Calculations on Cd2CaBr6 [C2/m] with r2SCAN with spin–orbit coupling yield a r²SCAN energy gap with spin-orbit interaction of 3.55 eV.
Calculations on HNO3XeF2 [Pnma] with r2SCAN with spin–orbit coupling yield a r²SCAN energy gap with spin-orbit interaction of 3.29 eV.
Calculations on C5H4O3 [P2_1/c] with r2SCAN with spin–orbit coupling yield a r²SCAN energy gap with spin-orbit interaction of 3.74 eV.
Calculations on Tl3InF6 [Fm-3m] with r2SCAN with spin–orbit coupling yield a r²SCAN energy gap with spin-orbit interaction of 2.74 eV.
Calculations on Ba3Si2As4 [C2/c] with r2SCAN with spin–orbit coupling yield a r²SCAN energy gap with spin-orbit interaction of 0.41 eV.
Calculations on Tl5Br2F3 [C2/m] with r2SCAN with spin–orbit coupling yield a r²SCAN energy gap with spin-orbit interaction of 2.48 eV.
Calculations on C18H16Cl2N4O2S2 [P-1] with r2SCAN with spin–orbit coupling yield a r²SCAN energy gap with spin-orbit interaction of 2.55 eV.
With r2SCAN with spin–orbit coupling, we obtain for OsCsO3N [Pnma] a r²SCAN energy gap with spin-orbit interaction of 3.29 eV.
Calculations on LiPbSeI [R3m] with r2SCAN with spin–orbit coupling yield a r²SCAN energy gap with spin-orbit interaction of 1.55 eV.
With r2SCAN with spin–orbit coupling, we obtain for In2Ag2Se3S [C2] a r²SCAN energy gap with spin-orbit interaction of 0.63 eV.
With r2SCAN with spin–orbit coupling, we obtain for La4O4Te3 [Amm2] a r²SCAN energy gap with spin-orbit interaction of 1.20 eV.
Calculations on RbNaY2Cl8 [P2/m] with r2SCAN with spin–orbit coupling yield a r²SCAN energy gap with spin-orbit interaction of 4.64 eV.
With r2SCAN with spin–orbit coupling, we obtain for C10H4O9Sr2 [C2/c] a r²SCAN energy gap with spin-orbit interaction of 3.28 eV.
With r2SCAN with spin–orbit coupling, we obtain for ThCrBaN4 [P2_1/m] a r²SCAN energy gap with spin-orbit interaction of 1.93 eV.
With r2SCAN with spin–orbit coupling, we obtain for AlAcSeO6 [P312] a r²SCAN energy gap with spin-orbit interaction of 3.27 eV.
Calculations on NH4I3 [Pnma] with r2SCAN with spin–orbit coupling yield a r²SCAN energy gap with spin-orbit interaction of 1.79 eV.